First-principles data

Q: What does r²SCAN give for the (10-11) surface of AlZr3N2 in P63/mmc (ending in Al (out of AlN) over Zr, Zr, N (out of AlN), Zr, N, AlN and Zr and, on the other side, ending in Zr over N, Al (out of AlN), Zr, Zr, Zr, N (out of AlN) and N)?
A: The surface energy γ̄ (mean of top and bottom surfaces) is 1.83 J/m^2 and the directionally averaged mean tensile surface stress f is 2.2 N/m.

Q: What does r²SCAN give for Ti2CSn in No. 12?
A: The cell volume per atom is 15 Å³ per atom.

Q: What does r²SCAN give for Sn6Pd6Ca5 in No. 229?
A: The bulk modulus K is 68 GPa.

Task: estimate the r²SCAN result for Al4NbHf in No. 216.
Answer: cell volume per atom 16 Å³ per atom

Q: What does r2SCAN+rVV10 give for tantalum nitride (11-20) (P-6m2) on CaGe2O5 (10-1)?
A: The minimum interfacial distance is 1.97 Å and the interface dipole potential is -1.48 eV.

Task: estimate the r²SCAN result for silver tellurite (Ag2TeO3) in No. 14.
Answer: modulus of elasticity in shear 8.4 GPa, E-modulus 23.5 GPa, Poisson ratio 0.40, density ρ 7.09 g/cc, bulk modulus of elasticity 36.5 GPa and universal anisotropy index (5G_V/G_R + K_V/K_R − 6) 1.3

Q: What does r²SCAN give for InZnSr4 in No. 123?
A: The cell volume per atom is 39 Å³ per atom.

Task: estimate the r2SCAN+rVV10 with HSE06 band edges result for barium telluride (100) on a barium tritelluride (001) substrate.
Answer: band offset VBM(BaTe) − VBM(BaTe3) 0.700 eV and band offset CBM(BaTe) − CBM(BaTe3) 1.36 eV

Q: What does r²SCAN give for Sc2PtSe in Cmcm?
A: The reflectivity at 450 nm is 37 %, the reflectivity at 550 nm is 37 %, the reflectivity at 633 nm is 36 % and the reflectivity at 650 nm is 36 %.

Q: What does r2SCAN with HSE06 band edges give for the P vacancy in SnZnP14 in No. 62 (8d (0.14, 0.05, 0.12), at the defect's most favourable chemical potentials) (remark: further charges may be stable)?
A: The defect formation energy at mid-gap is 1.74 eV.

Task: estimate the r²SCAN result for CaGaSi in P63/mmc.
Answer: Re ε_r at 633 nm wavelength 12 and imaginary part of the dielectric function at 633 nm 7.3

Q: What does r2SCAN with HSE06 band edges give for C on O's site in β-Sr2SiO4 in P21/c (site 4e at 0.35 0.23 0.82, in the growth that favours it most) (remark: further charges may be stable)?
A: The defect formation energy at mid-gap is 3.50 eV.